DFT results

spinel GeSi$_{2}$N$_{4}$
functional: PET-OMat-S (machine-learned potential)
mean lattice thermal conductivity at 300 K: 72.81 W/(m K)
mean lattice thermal conductivity at 300 K with a single isotope of each element: 80.02 W/(m K)

Y$_{2}$Co(SO$_{4}$)$_{2}$(TeO$_{3}$)$_{2}$ (P$\bar{1}$), T/K = 300
functional: r²SCAN+U
median speed (heat carriers): 2.3 km/s
median lifetime (heat carriers): 6.1 ps

In0.125Al0.875As/AlAs on AlAs(001)
functional: HSE06+SOC
electron barrier from the first layer into the second: -0.036 eV
hole barrier from the first layer into the second: 0.139 eV
computed first layer's gap: 1.890 eV
computed second layer's gap: 1.992 eV

CdBeTe2 (P-4m2)
functional: r²SCAN+rVV10 and r²SCAN
remark: signs depend on the cell's orientation
piezoelectric stress coefficient (e15): -0.01 C/m²
piezoelectric stress coefficient (e31): 0.01 C/m²

CuAgAl$_{2}$O$_{4}$ (I$\bar{4}$)
functional: PBEsol
energy of formation: -1.86 eV/atom

CeTi2B2 (I4/mmm)
functional: PBEsol
energy of formation: -0.26 eV/atom

La$_{3}$Pt$_{4}$Ga$_{7}$ (C2/m)
functional: r²SCAN+rVV10
density: 10.29 g/cm³
energy above competing phases: 60 meV/atom
cohesive energy: 5.12 eV/atom
states at Fermi level: 0.51 per eV per atom

MgPt5Bi (P4/mmm)
functional: r2SCAN
shear modulus: 62.1 GPa
Young's modulus: 166 GPa
Poisson ratio: 0.34
density: 16.3 g/cm³
hydrostatic bulk modulus: 170 GPa
universal anisotropy index: 0.36

Nb(110) [Im$\bar{3}$m]/CuGaO$_{2}$(01$\bar{1}$2) [R$\bar{3}$m] interface
functional: r²SCAN+rVV10
shortest distance across: 2.04 Å
interface dipole: 0.35 eV

AgHg$_{2}$GaTe$_{4}$ (I$\bar{4}$2m)
functional: HSE06
lattice thermal conductivity in its best direction at 300 K by the Boltzmann equation in HSE06: 1.24 W/(m K)

Pb$_{2}$CdO$_{2}$Cl$_{2}$ (C2/m), mobile electrons
functional: HSE06+SOC
highest power factor over relaxation time (300 K): 6.3 ×10¹⁰ W/(m K² s)
highest power factor over relaxation time (600 K): 16 ×10¹⁰ W/(m K² s)
highest power factor over relaxation time (900 K): 25 ×10¹⁰ W/(m K² s)

ordered Sr$_{0.5}$Ca$_{0.5}$SbAs (Pm)
functional: r²SCAN+rVV10
computed band gap with spin-orbit coupling: 0.00 eV

CuNiPtS$_{4}$ (Imma)
functional: r2SCAN
site moments (Cu): -0.03 μB
site moments (Ni): 0.90 μB

K$_{5}$NpS$_{6}$ (C2/m)
functional: r²SCAN shifted to the HSE06 gap+SOC
computed onset above band gap: 0.04 eV
onset of direct absorption at 10 per μm: 2.41 eV
direct absorption at 589 nm: 0.34 per μm
efficiency of an ideal solar cell 0.5 μm thick by direct absorption: 23.8 %

Au$_{2}$Bi$_{3}$ (P6$_{3}$/mmc)
functional: PBEsol
lattice constant a: 4.812 Å
lattice constant c: 13.33 Å
density: 12.68 g/cm³
mean distance to the nearest neighbour: 2.910 Å

NaFeCmWO$_{6}$ (P2$_{1}$)
functional: r²SCAN+U
electrons per atom (filled shells, Fe 3d): 6.1
band centre from the valence band top (filled shells, Fe 3d): -3.48 eV
electrons per atom (filled shells, Cm 6d): 1.2
band centre from the valence band top (filled shells, Cm 6d): -4.52 eV
electrons per atom (filled shells, Cm 5f): 7.1
band centre from the valence band top (filled shells, Cm 5f): -1.83 eV

TlSn$_{2}$Cl$_{5}$ (I4/mcm)
functional: r²SCAN+rVV10 shifted to the HSE06 gap
refractive index at 589 nm (across c): 2.34
refractive index at 589 nm (along c): 2.24

La2FeRhGe4 (Amm2), +0.75% biaxial strain in the (010) plane
functional: r2SCAN
volume: 20.1 Å³/atom

film of crystalline Ti$_{3}$Ru on a-ZrO$_{2}$
functional: r²SCAN with HSE06 band edges
remark: a learned potential made the glass; doubtful
hole barrier: 4.317 eV

Cu$_{2}$CdSiSe$_{2}$S$_{2}$ (C2), Cd 3d core electrons, reference: cadmium, in space group 194
functional: r2SCAN
binding energy from the valence band top: 405.27 eV
binding energy shift: 0.07 eV
initial state part of the shift: -0.86 eV
screening part of the shift: 0.93 eV

Er$_{2}$MgSe$_{4}$ (Fd$\bar{3}$m), Zr substitutional on Er (Zr$_{\mathrm{Er}}$), in the growth environment that most promotes this defect
functional: r²SCAN+rVV10 with HSE06 band edges
remark: further charges may be stable
formation energy with Fermi level in mid gap: -0.31 eV

Rb3Ce2UTe6 (C2/m)
functional: HSE06
computed least direct gap: 1.57 eV

Ba$_{2}$GdTaO$_{6}$ (C2/m)
functional: r2SCAN
mean electron mass: 0.68 m_e

Bi$_{5}$CuS$_{8}$ (F$\bar{4}$3m)
functional: r²SCAN+SOC
valence spin splitting: 8 meV
conduction spin splitting: 300 meV
conduction spin splitting coefficient α: 1.7 eV Å

La$_{2}$AgBi (P4/mmm)
functional: r²SCAN+rVV10
states at Fermi level with spin-orbit coupling: 0.62 per eV per atom

C$_{18}$H$_{30}$O$_{24}$Zn$_{3}$ (C2)
functional: r²SCAN+rVV10
energy above hull: 89 meV/atom
cohesive energy: 4.64 eV/atom
density: 2.09 g/cm³

WCr$_{2}$Ga (P4/mmm)
functional: r2SCAN
magnetisation: 0.61 T
spin polarisation at Fermi level: -60 %

BaCoPaO$_{5}$ (C2/c)
functional: HSE06
computed band gap: 3.00 eV

MnCoP (Pnma), (100) surface, ending in Mn over Co
functional: r2SCAN
outer atoms move out from slab middle (Mn): -0.18 Å

Zr2TiNi4As4 (Pm)
functional: r2SCAN
resistivity times mean free path along worst axis: 116 ×10⁻¹⁶ Ω m²

TiTa$_{4}$Mo (C2/m)
functional: r2SCAN
colour CIELAB (L*): 75
colour CIELAB (a*): 4
colour CIELAB (b*): 0.00
colour CIELAB (C*): 4

Dy$_{2}$O$_{2}$(SO$_{4}$) (C2/c)
functional: r2SCAN
field gradient Vzz (S): 1.12 ×10²¹ V/m²
field gradient's asymmetry (S): 0.22
quadrupole coupling size (S): 1.87 MHz
highest NQR line (S): 0.943 MHz